With r²SCAN, we obtain for AuGa2Mg8 (Immm) a CIELAB lightness L* of 89, an a* coordinate in CIELAB color space of -1, a b* of -1 and a metric chroma C*_ab of 1. Calculations on Fe5Si3 (P63/mcm) with r²SCAN yield a CIELAB lightness L* of 76, an a* coordinate in CIELAB color space of 0.00, a b* of 4 and a metric chroma C*_ab of 4. Calculations on GeTbTi (I4/mmm) with r²SCAN yield a CIELAB lightness L* of 75, an a* coordinate in CIELAB color space of -3, a b* of 8 and a metric chroma C*_ab of 8. With r²SCAN, we obtain for Sc5Si6 (Cmmm) a CIELAB lightness L* of 76, an a* coordinate in CIELAB color space of 1, a b* of 5 and a metric chroma C*_ab of 5. Calculations on trinickel boride (Cmcm) with r²SCAN yield a CIELAB lightness L* of 80, an a* coordinate in CIELAB color space of 1, a b* of 13 and a metric chroma C*_ab of 13. Calculations on OP3S4Sc8 (R-3m) with r²SCAN yield a CIELAB lightness L* of 51, an a* coordinate in CIELAB color space of 4, a b* of -10 and a metric chroma C*_ab of 10. With r²SCAN, we obtain for YAm2O6 (Immm) a CIELAB lightness L* of 41, an a* coordinate in CIELAB color space of 10, a b* of -7 and a metric chroma C*_ab of 12. Calculations on Y2AuZn3Ga4 (P-4m2) with r²SCAN yield a CIELAB lightness L* of 80, an a* coordinate in CIELAB color space of 1, a b* of 1 and a metric chroma C*_ab of 1. Calculations on CuInS3Ti (Cmcm) with r²SCAN yield a CIELAB lightness L* of 71, an a* coordinate in CIELAB color space of 2, a b* of 10 and a metric chroma C*_ab of 10. With r²SCAN, we obtain for NRuTa3 (Cmcm) a CIELAB lightness L* of 79, an a* coordinate in CIELAB color space of 1, a b* of 1 and a metric chroma C*_ab of 2. With r²SCAN, we obtain for IrMg3Sn3 (P6_3/mmc) a CIELAB lightness L* of 84, an a* coordinate in CIELAB color space of 1, a b* of 4 and a metric chroma C*_ab of 4. Calculations on AgInScZn (F-43m) with r²SCAN yield a CIELAB lightness L* of 80, an a* coordinate in CIELAB color space of 6, a b* of 5 and a metric chroma C*_ab of 8. With r²SCAN, we obtain for AlMg3Pt3 (Cmmm) a CIELAB lightness L* of 82, an a* coordinate in CIELAB color space of 4, a b* of 7 and a metric chroma C*_ab of 8. With r²SCAN+rVV10, we obtain for LaTe3Y2 (Immm) a CIELAB lightness L* of 55, an a* coordinate in CIELAB color space of 16, a b* of 22 and a metric chroma C*_ab of 27. With r²SCAN, we obtain for Y3Sc2In3 (Immm) a CIELAB lightness L* of 79, an a* coordinate in CIELAB color space of 1, a b* of 1 and a metric chroma C*_ab of 1. Calculations on MoV2 (Fmmm) with r²SCAN yield a CIELAB lightness L* of 81, an a* coordinate in CIELAB color space of 0.00, a b* of 3 and a metric chroma C*_ab of 3.